We ran RPA@r2SCAN on Sn2TeSe in P4/mmm (remark: doubtful: the cell and its end members may not have kept one structure) and found that its energy of mixing ΔE$_{mix}$ (reference states: SnTe and SnSe, both in space group Fm$\bar{3}$m) is 31.70 meV atom⁻¹.